crystal & symmetry & theory & result \\
\hline
YMnRu & Imma & r²SCAN & yttrium 4d occupation number per atom 2.2; band center ε_4d − EF of occupied Y states -1.99 eV; manganese 3d occupation number per atom 5.5; band center ε_3d − EF of occupied Mn states -2.99 eV; ruthenium 4d occupation number per atom 7.5; band center ε_4d − EF of occupied Ru states -2.07 eV \\
ZrTi2Co2 & Cmc21 & r²SCAN & zirconium 4d occupation number per atom 3.1; band center ε_4d − EF of occupied Zr states -2.09 eV; titanium 3d occupation number per atom 2.9; band center ε_3d − EF of occupied Ti states -1.97 eV; cobalt 3d occupation number per atom 7.9; band center ε_3d − EF of occupied Co states -2.12 eV \\
DyCrTeO6 & P-31c & r2SCAN+U & dysprosium 5d occupation number per atom 1.1; mean energy of the filled dysprosium 5d states measured from the valence band edge -3.86 eV; chromium 3d occupation number per atom 4.1; mean energy of the filled chromium 3d states measured from the valence band edge -1.95 eV; tellurium 5s occupation number per atom 0.7; mean energy of the filled tellurium 5s states measured from the valence band edge -9.95 eV \\
IrPt2B2 & C2/m & r²SCAN & iridium 5d occupation number per atom 7.8; band center ε_5d − EF of occupied Ir states -4.06 eV; platinum 5d occupation number per atom 8.8; band center ε_5d − EF of occupied Pt states -3.98 eV; boron 2p occupation number per atom 2.4; band center ε_2p − EF of occupied B states -5.81 eV \\
Hf8Zn2C3N3 & P-3m1 & r²SCAN & hafnium 5d occupation number per atom 2.8; band center ε_5d − EF of occupied Hf states -3.41 eV; zinc 3d occupation number per atom 9.9; band center ε_3d − EF of occupied Zn states -6.88 eV; carbon 2p occupation number per atom 3.4; band center ε_2p − EF of occupied C states -3.37 eV \\
InTi3Se6 & R-3 & r2SCAN+rVV10 & indium 5s occupation number per atom 1.8; band center ε_5s − EF of occupied In states -3.54 eV; indium 5p occupation number per atom 1.0; titanium 3d occupation number per atom 2.7; band center ε_3d − EF of occupied Ti states -3.03 eV; selenium 4p occupation number per atom 4.5 \\
NiPd2Zn5 & I4/mmm & r²SCAN & nickel 3d occupation number per atom 9.1; band center ε_3d − EF of occupied Ni states -1.64 eV; palladium 4d occupation number per atom 9.6; band center ε_4d − EF of occupied Pd states -3.36 eV; zinc 3d occupation number per atom 10; band center ε_3d − EF of occupied Zn states -7.67 eV \\
Ba2Pt3SnO12 & Cm & r²SCAN & tin 5p occupation number per atom 0.9; band center ε_5p − EF of occupied Sn states -4.11 eV; oxygen 2p occupation number per atom 4.9; band center ε_2p − EF of occupied O states -2.92 eV \\
HgMn(SCN)4 & I-4 & r²SCAN & nitrogen 2p occupation number per atom 3.8; mean energy of the filled nitrogen 2p states measured from the valence band edge -4.00 eV; sulfur 3p occupation number per atom 4.3; mean energy of the filled sulfur 3p states measured from the valence band edge -2.58 eV \\
GeTe3 & Pmm2 & r2SCAN+rVV10 & germanium 4s occupation number per atom 1.9; band center ε_4s − EF of occupied Ge states -7.70 eV; germanium 4p occupation number per atom 2.2; band center ε_4p − EF of occupied Ge states -3.58 eV; tellurium 5s occupation number per atom 1.9; band center ε_5s − EF of occupied Te states -11.64 eV \\
Cs3NpSn2Te6 & C2/m & r2SCAN+rVV10 & cesium 5p occupation number per atom 6.0; band center ε_5p − EF of occupied Cs states -9.12 eV; neptunium 6d occupation number per atom 2.4; neptunium 5f occupation number per atom 4.0; band center ε_5f − EF of occupied Np states -1.21 eV; tin 5s occupation number per atom 1.8 \\
Na5PuO5 & C2/m & r2SCAN+U & plutonium 6d occupation number per atom 1.7; mean energy of the filled plutonium 6d states measured from the valence band edge -2.87 eV; plutonium 5f occupation number per atom 4.7; mean energy of the filled plutonium 5f states measured from the valence band edge -1.34 eV; oxygen 2p occupation number per atom 5.0; mean energy of the filled oxygen 2p states measured from the valence band edge -1.85 eV \\
Mg2Ir5CuB2 & P4/mbm & r²SCAN & iridium 5d occupation number per atom 8.1; band center ε_5d − EF of occupied Ir states -3.03 eV; copper 3d occupation number per atom 9.6; band center ε_3d − EF of occupied Cu states -2.93 eV; boron 2p occupation number per atom 2.6; band center ε_2p − EF of occupied B states -5.23 eV \\
K2AcUSe4 & P2/m & r2SCAN+rVV10 & uranium 5f occupation number per atom 3.1; mean energy of the filled uranium 5f states measured from the valence band edge -0.56 eV; selenium 4p occupation number per atom 4.8; mean energy of the filled selenium 4p states measured from the valence band edge -3.36 eV \\
Ni8Ir2Ge & C2/m & r²SCAN & nickel 3d occupation number per atom 8.8; band center ε_3d − EF of occupied Ni states -2.15 eV; iridium 5d occupation number per atom 8.0; band center ε_5d − EF of occupied Ir states -3.75 eV; germanium 4s occupation number per atom 1.5; band center ε_4s − EF of occupied Ge states -10.06 eV \\
ZrCo4Au & F-43m & r²SCAN & zirconium 4d occupation number per atom 3.3; band center ε_4d − EF of occupied Zr states -2.80 eV; cobalt 3d occupation number per atom 7.7; band center ε_3d − EF of occupied Co states -2.78 eV; gold 5d occupation number per atom 9.6; band center ε_5d − EF of occupied Au states -5.27 eV \\